KHgCoCl5 (space group C2/c, monoclinic) by r2SCAN+U+rVV10 → quadrupole coupling size (Co) 18.3 MHz, highest NQR line (Co) 3.63 MHz
Rb4Ta2S11 (space group Pca2_1, orthorhombic) by r2SCAN+rVV10 → distance to the next valence band 0.00 eV
TiCuAs2 (space group P4/nmm, tetragonal) by r2SCAN → permittivity at 633 nm (ε1) -0.87, permittivity at 633 nm (ε2) 25
MoZr3STe7 (space group P3m1, trigonal) by rVV10 → formation energy -0.71 eV per atom
Y3Ge (space group P4_2/n, tetragonal) by r2SCAN → volume 27.7 Å³ per atom
BaNiFeF7 (space group Cc, monoclinic) by HSE06 → theoretical band gap 3.61 eV
MgCl2 (0001) (P-3m1)/KTbS2 (10-14) (R-3m) interface by r2SCAN+rVV10 with HSE06 band edges (remark: 4f levels left out) → valence offset (film less substrate) -3.80 eV, conduction offset (film less substrate) 0.0626 eV
Sc2InSi (space group Amm2) by r2SCAN → resistivity times mean free path along worst axis 35.2 ×10⁻¹⁶ Ω m²
C13H13N3OS (space group P21) by r2SCAN+rVV10 → electron mass (along [101]) 2.7 m_e, electron mass (along b) 3.3 m_e, electron mass (at 18° from [10−1]) 4.0 m_e
II-Ni4Nb2O9 by r2SCAN+U → rms displacement along one axis at 0 K (Ni) 0.039 Å, rms displacement along one axis at 0 K (Nb) 0.032 Å, rms displacement along one axis at 0 K (O) 0.054 Å
BaNdInO4 (space group P2_1/c, monoclinic) by HSE06 (remark: 4f levels left out) → theoretical band gap 4.26 eV
C12H15ClO3S (space group C2) by r2SCAN+rVV10 → field gradient Vzz (S) -18.4 ×10²¹ V/m², field gradient's asymmetry (S) 0.21, quadrupole coupling size (S) 30.8 MHz, highest NQR line (S) 15.5 MHz, field gradient Vzz (Cl) 34.9 ×10²¹ V/m², field gradient's asymmetry (Cl) 0.07